Computed values

At the r2SCAN+rVV10 level, NbSeI₃ [C2/c] shows a second-order elastic constant C44 of 9.1 GPa, a second-order elastic constant C55 of 9.8 GPa, a second-order elastic constant C66 of 2.4 GPa, a second-order elastic constant C15 of -4.1 GPa, a second-order elastic constant C25 of -1.2 GPa and a second-order elastic constant C35 of -4.9 GPa.
According to r2SCAN+rVV10, rhombohedral NiTiO₃(0001) on a tetragonal BaSe₃(100) substrate has a work of separation W_sep of 0.50 J m⁻², a minimum interfacial distance of 2.48 Å and an interface dipole Δ of 0.43 eV.